Simulation summary

trigonal FeGeSbO$_{6}$ in P$\bar{3}$1c, no. 163 / r²SCAN+U shifted to the HSE06 gap / threshold energy for direct absorption of 1 per micrometer: 3.60 eV / calculated optical absorption onset relative to E$_{g}$: 0.08 eV / threshold energy for direct absorption of 10 per micrometer: 3.72 eV / direct absorption coefficient at 589 nm: 0.00 per μm / limiting efficiency of a 0.5-micrometre-thick solar cell based on the direct absorption spectrum: 1.0 %